Compound & Symmetry & Case & Theory & Result \\
\hline
tetragonal germanium(IV) sulfide & I$\bar{4}$2d, No. 122 & Sb$_{\mathrm{Ge}}$ & r2SCAN with HSE06 band edges & unpaired-electron count n$_{unp}$ at a net charge of +1 0.00; unpaired-electron count n$_{unp}$ at a net charge of 0 1; unpaired-electron count n$_{unp}$ at a net charge of -1 0.00 \\
monoclinic Ba$_{3}$Ca$_{2}$Si$_{2}$N$_{6}$ & C2/c, No. 15 & V$_{\mathrm{Ca}}$ & r2SCAN with HSE06 band edges & unpaired-electron count n$_{unp}$ at a net charge of -1 1; unpaired-electron count n$_{unp}$ at a net charge of -2 0.00 \\